MgMnHfSe4 (Imma)
functional: DFT-r2SCAN
electron DOS effective mass: 0.58 m₀
effective DOS Nc (T = 300 K): 1.1e+19 per cm³
ΔE to next CB (same spin): 0.03 eV
effective mass of holes: 0.97 m₀
hole DOS effective mass: 1.3 m₀
NV (300 K): 3.7e+19 per cm³

RbOH·H2O (Cmc21), O vacancy, site 4a at 0 0.47 0.1, in the growth that favours it most
functional: r2SCAN with HSE06 band edges
remark: further charges may be stable
defect formation energy with EF halfway between the VBM and CBM: 1.73 eV

Na8Pd4TeS7 (Pm)
functional: HSE06 with spin-orbit coupling
conduction-band-edge spin splitting calculated with HSE06: 24 meV
bandgap calculated using HSE06 with SOC: 1.62 eV
HSE06 VB-edge uniaxial spin fraction: 99 %
VBM spin splitting (HSE06): 11 meV
coefficient of the k-linear term in the valence-band-edge spin splitting calculated with HSE06: 0.28 eV Å
difference between the minimum direct gap and the fundamental gap (HSE06+SOC): 0.51 eV

CoRu3 (P-6m2), dilute Pt solute
functional: DFT-r2SCAN
remark: it replaces Co; with a chemical potential of 0.0 eV for the replaced atom
solution energy relative to the elemental solute: -0.64 eV